DFT results

LaAgSnTe3 [P21/m] / HSE06 + spin-orbit coupling / undoped Seebeck coefficient along the best-conducting direction at 600 K: 380 μV/K / undoped Seebeck coefficient along the best-conducting direction at 900 K: 176 μV/K / 600 K undoped thermopower along the axis of second-highest σ: 520 μV/K / 900 K undoped thermopower along the axis of second-highest σ: 366 μV/K / undoped Seebeck coefficient along the third-best conducting direction at 600 K: -252 μV/K
Ba<sub>2</sub>SrCaTe<sub>4</sub> [P2/m, no. 10] / r2SCAN + spin-orbit coupling / undoped Seebeck coefficient along the best-conducting direction at 900 K: -291 μV/K / 900 K undoped thermopower along the axis of second-highest σ: -262 μV/K / undoped Seebeck coefficient along the third-best conducting direction at 900 K: -263 μV/K
IrAl<sub>3</sub> [P6<sub>3</sub>/mmc, no. 194] / r2SCAN + spin-orbit coupling (remark: The undoped crystal's own electrons and holes change the coefficient by 10 μV/K or more up to 10²¹ per cm³ at 300 K, up to 10²¹ at 600 K and up to 10²¹ at 900 K, and the second set's often at heavier doping and lower temperature too. Those values, of which some even have their sign reversed, hang on the overlap, and on giving electrons and holes the same relaxation time. HSE06 gives these bands no gap) / thermoelectric power of the undoped crystal at room temperature: -4 μV/K / thermoelectric power of the undoped crystal at 600 K: -7 μV/K / thermoelectric power of the undoped crystal at 900 K: -7 μV/K
thorium tritelluride [P2<sub>1</sub>/m, no. 11] / r2SCAN + spin-orbit coupling (remark: The undoped crystal's own electrons and holes change the coefficient by 10 μV/K or more up to 10¹⁹ per cm³ at 600 K and up to 10²⁰ at 900 K, and the second set's often at heavier doping and lower temperature too. Those values, of which some even have their sign reversed, hang on the gap, and on giving electrons and holes the same relaxation time. r2SCAN usually makes a gap too narrow) / thermoelectric power of the undoped crystal at room temperature: -451 μV/K / thermoelectric power of the undoped crystal at 600 K: -378 μV/K / thermoelectric power of the undoped crystal at 900 K: -324 μV/K
Tl2Se3 [C2/c] / r2SCAN + spin-orbit coupling (remark: The undoped crystal's own electrons and holes change the coefficient by 10 μV/K or more up to 10¹⁸ per cm³ at 600 K and up to 10¹⁹ at 900 K, and the second set's often at heavier doping and lower temperature too. Those values, of which some even have their sign reversed, hang on the gap, and on giving electrons and holes the same relaxation time. r2SCAN usually makes a gap too narrow. HSE06 gives these bands a gap of 0.97 eV) / undoped Seebeck coefficient along the best-conducting direction at 600 K: -560 μV/K / undoped Seebeck coefficient along the best-conducting direction at 900 K: -420 μV/K / 600 K undoped thermopower along the axis of second-highest σ: -468 μV/K / 900 K undoped thermopower along the axis of second-highest σ: -332 μV/K / undoped Seebeck coefficient along the third-best conducting direction at 600 K: -177 μV/K / undoped Seebeck coefficient along the third-best conducting direction at 900 K: -198 μV/K
hexagonal ZnIn2S4 [P-3m1] / r2SCAN + spin-orbit coupling (remark: The undoped crystal's own electrons and holes change the coefficient by 10 μV/K or more up to 10¹⁹ per cm³ at 600 K and up to 10²⁰ at 900 K, and the second set's often at heavier doping and lower temperature too. Those values, of which some even have their sign reversed, hang on the gap, and on giving electrons and holes the same relaxation time. r2SCAN usually makes a gap too narrow. HSE06 gives these bands a gap of 1.00 eV) / thermoelectric power of the undoped crystal at room temperature: -713 μV/K / thermoelectric power of the undoped crystal at 600 K: -350 μV/K / thermoelectric power of the undoped crystal at 900 K: -228 μV/K
ScSeS [C2/m, no. 12] / r2SCAN + spin-orbit coupling (remark: The undoped crystal's own electrons and holes change the coefficient by 10 μV/K or more up to 10¹⁹ per cm³ at 600 K and up to 10²⁰ at 900 K, and the second set's often at heavier doping and lower temperature too. Those values hang on the gap, and on giving electrons and holes the same relaxation time. r2SCAN usually makes a gap too narrow. HSE06 gives these bands a gap of 0.89 eV) / undoped Seebeck coefficient along the third-best conducting direction at room temperature: -269 μV/K / undoped Seebeck coefficient along the third-best conducting direction at 600 K: -148 μV/K / undoped Seebeck coefficient along the third-best conducting direction at 900 K: -148 μV/K
ErCuPb [P6<sub>3</sub>mc, no. 186] / r2SCAN + spin-orbit coupling (remark: The undoped crystal's own electrons and holes change the coefficient by 10 μV/K or more up to 10²⁰ per cm³ at 300 K, up to 10²¹ at 600 K and up to 10²¹ at 900 K, and the second set's often at heavier doping and lower temperature too. Those values, of which some even have their sign reversed, hang on the overlap, and on giving electrons and holes the same relaxation time. r2SCAN can close a real gap. In the DFT code and without spin-orbit coupling, HSE06 gives these bands no gap) / thermoelectric power of the undoped crystal at room temperature: -14 μV/K / thermoelectric power of the undoped crystal at 600 K: -26 μV/K / thermoelectric power of the undoped crystal at 900 K: -34 μV/K